| Compound | Symmetry | Method | Remark | Result |
|---|---|---|---|---|
| Y2IrPd3In2 | #156 | r2SCAN | - | mean Bader charge (Y) 1.76 e; mean Bader charge (Ir) -1.48 e; mean Bader charge (Pd) -0.94 e; mean Bader charge (In) 0.39 e |
| Co3(BO3)2 | P21212 | r2SCAN+U | without LO-TO splitting | highest zone-center phonon 1286 cm-1 |